Calculated properties

[r²SCAN] monoclinic ZnAsF₅ in C2/c: phonon entropy at 50 K = 21.7 J/(mol K), phonon entropy at 100 K = 62.3 J/(mol K), phonon entropy at 200 K = 135.8 J/(mol K), phonon entropy at 298 K = 191.8 J/(mol K), phonon entropy at 600 K = 303.1 J/(mol K), phonon entropy at 1000 K = 389.9 J/(mol K)
[r²SCAN+rVV10] Tl3AsS4 in Pnma: phonon entropy at 50 K = 88.0 J/(mol K), phonon entropy at 100 K = 171.2 J/(mol K), phonon entropy at 200 K = 281.6 J/(mol K), phonon entropy at 298 K = 353.6 J/(mol K), phonon entropy at 600 K = 488.8 J/(mol K), phonon entropy at 1000 K = 589.6 J/(mol K)
[r²SCAN] monoclinic ZrPO₄ in Cm: phonon entropy at 50 K = 5.4 J/(mol K), phonon entropy at 100 K = 23.4 J/(mol K), phonon entropy at 200 K = 64.8 J/(mol K), phonon entropy at 298 K = 101.4 J/(mol K), phonon entropy at 600 K = 184.2 J/(mol K), phonon entropy at 1000 K = 254.4 J/(mol K)
[r²SCAN+rVV10] monoclinic niobium(IV) bromide (NbBr4) in C2/m: phonon entropy at 50 K = 34.5 J/(mol K), phonon entropy at 100 K = 84.0 J/(mol K), phonon entropy at 200 K = 155.5 J/(mol K), phonon entropy at 298 K = 202.0 J/(mol K), phonon entropy at 600 K = 287.5 J/(mol K), phonon entropy at 1000 K = 350.5 J/(mol K)
[r²SCAN+U] NASICON-type MnTi₄(PO₄)₆: phonon entropy at 50 K = 35 J/(mol K), phonon entropy at 100 K = 133 J/(mol K), phonon entropy at 200 K = 354 J/(mol K), phonon entropy at 298 K = 550 J/(mol K), phonon entropy at 600 K = 1015 J/(mol K), phonon entropy at 1000 K = 1418 J/(mol K)
[r²SCAN+rVV10] orthorhombic Mg₂CdZn₂Se₅ in Imm2: phonon entropy at 50 K = 54 J/(mol K), phonon entropy at 100 K = 137 J/(mol K), phonon entropy at 200 K = 270 J/(mol K), phonon entropy at 298 K = 361 J/(mol K), phonon entropy at 600 K = 529 J/(mol K), phonon entropy at 1000 K = 655 J/(mol K)
[r²SCAN] KV2SbO8 in Pnma: phonon entropy at 50 K = 24 J/(mol K), phonon entropy at 100 K = 76 J/(mol K), phonon entropy at 200 K = 174 J/(mol K), phonon entropy at 298 K = 254 J/(mol K), phonon entropy at 600 K = 427 J/(mol K), phonon entropy at 1000 K = 570 J/(mol K)
[r²SCAN] aeschynite-type calcium metatantalate (CaTa2O6): phonon entropy at 50 K = 10.8 J/(mol K), phonon entropy at 100 K = 40.5 J/(mol K), phonon entropy at 200 K = 110.7 J/(mol K), phonon entropy at 298 K = 171.9 J/(mol K), phonon entropy at 600 K = 306.0 J/(mol K), phonon entropy at 1000 K = 414.9 J/(mol K)